Simulation summary

Task: estimate the r²SCAN with HSE06 band edges result for Ce<sub>Zn</sub> in Zn<sub>3</sub>SeS<sub>2</sub> (Cc, #9) (at (0.02, 0.24, 0.5), Wyckoff 4a) (remark: further charges may be stable).
Answer: (+2/+1) defect level above the top of the valence band 0.06 eV and (+2/+1) defect level below the bottom of the conduction band 2.93 eV

Task: estimate the PBE0 result for S on N's site next to S on N's site in BN (F-43m).
Answer: (+2/0) defect level above the top of the valence band 5.53 eV

Q: What does DD-RSH-CAM give for Al on Ca's site in Ca3Al2N4 (C2/c) (site 4e at 0 0.1 0.25)?
A: The (+1/0) defect level above the top of the valence band is 3.27 eV, the (+1/0) defect level below the bottom of the conduction band is 1.22 eV, the (0/-1) defect level above the top of the valence band is 3.68 eV and the (0/-1) defect level below the bottom of the conduction band is 0.81 eV.

Q: What does DD-RSH-CAM give for Vac<sub>S</sub> in Cu<sub>2</sub>In<sub>2</sub>Te<sub>3</sub>S (C2, #5)?
A: The (0/-1) defect level above the top of the valence band is 1.09 eV and the (0/-1) defect level below the bottom of the conduction band is 0.16 eV.